Calculated properties

Within r²SCAN+rVV10 with HSE06 band edges, Cu(111) on SrO(001) (rock salt structure) is found to have an electron barrier of 2.35 eV.